With r2SCAN shifted to the HSE06 gap, we obtain for phoenicochroite (basic lead chromate) an optical absorption edge at 1 μm⁻¹ (direct transitions only) of 3.03 eV, a calculated E_onset − Eg of 0.38 eV, an optical absorption edge at 10 μm⁻¹ (direct transitions only) of 3.19 eV, a direct optical absorption coefficient α at λ = 589 nm of 0.00 per μm and an ideal solar cell efficiency for a 0.5 μm thick absorber with direct absorption only of 3.6 %.

With r2SCAN shifted to the HSE06 gap, we obtain for triclinic Ba₃Ge₂B₆O₁₆ (P1̄, #2) an optical absorption edge at 1 μm⁻¹ (direct transitions only) of 7.01 eV, a calculated E_onset − Eg of 0.71 eV, an optical absorption edge at 10 μm⁻¹ (direct transitions only) of 7.66 eV, a direct optical absorption coefficient α at λ = 589 nm of 0.00 per μm and an ideal solar cell efficiency for a 0.5 μm thick absorber with direct absorption only of 0.0 %.

With r2SCAN shifted to the HSE06 gap, we obtain for rhombohedral Ba₂CaC₆O₆N₆ (R3̄, #148) an optical absorption edge at 1 μm⁻¹ (direct transitions only) of 6.06 eV, a calculated E_onset − Eg of 0.03 eV, an optical absorption edge at 10 μm⁻¹ (direct transitions only) of 6.10 eV, a direct optical absorption coefficient α at λ = 589 nm of 0.00 per μm and an ideal solar cell efficiency for a 0.5 μm thick absorber with direct absorption only of 0.0 %.

With r2SCAN+rVV10 shifted to the HSE06 gap, we obtain for orthorhombic C₇H₁₆N₂O (P2₁2₁2, #18) an optical absorption edge at 1 μm⁻¹ (direct transitions only) of 6.41 eV, a calculated E_onset − Eg of 0.12 eV, an optical absorption edge at 10 μm⁻¹ (direct transitions only) of 7.07 eV, a direct optical absorption coefficient α at λ = 589 nm of 0.00 per μm and an ideal solar cell efficiency for a 0.5 μm thick absorber with direct absorption only of 0.0 %.

With r2SCAN shifted to the HSE06 gap + spin-orbit coupling, we obtain for rhombohedral Rb₆CaI₈ (R3̄, #148) an optical absorption edge at 1 μm⁻¹ (direct transitions only) of 4.54 eV, a calculated E_onset − Eg of 0.10 eV, an optical absorption edge at 10 μm⁻¹ (direct transitions only) of 5.10 eV, a direct optical absorption coefficient α at λ = 589 nm of 0.00 per μm and an ideal solar cell efficiency for a 0.5 μm thick absorber with direct absorption only of 0.0 %.

Calculations on monoclinic C₃H₁₄F₂N₂O₁₃S₂U₂ (P2₁, #4) with r2SCAN+rVV10 shifted to the HSE06 gap yield an optical absorption edge at 1 μm⁻¹ (direct transitions only) of 4.44 eV, a calculated E_onset − Eg of 0.02 eV, an optical absorption edge at 10 μm⁻¹ (direct transitions only) of 4.59 eV, a direct optical absorption coefficient α at λ = 589 nm of 0.00 per μm and an ideal solar cell efficiency for a 0.5 μm thick absorber with direct absorption only of 0.0 %.

Calculations on FrAuO2 (Cmcm) with r2SCAN+rVV10 shifted to the HSE06 gap yield an optical absorption edge at 1 μm⁻¹ (direct transitions only) of 3.90 eV, a calculated E_onset − Eg of 0.62 eV, an optical absorption edge at 10 μm⁻¹ (direct transitions only) of 4.57 eV, a direct optical absorption coefficient α at λ = 589 nm of 0.00 per μm and an ideal solar cell efficiency for a 0.5 μm thick absorber with direct absorption only of 0.3 %.

Calculations on MgNiO2 (P4/mmm) with r2SCAN+U shifted to the HSE06 gap yield an optical absorption edge at 1 μm⁻¹ (direct transitions only) of 5.18 eV, a calculated E_onset − Eg of 0.45 eV, an optical absorption edge at 10 μm⁻¹ (direct transitions only) of 5.22 eV, a direct optical absorption coefficient α at λ = 589 nm of 0.00 per μm and an ideal solar cell efficiency for a 0.5 μm thick absorber with direct absorption only of 0.0 %.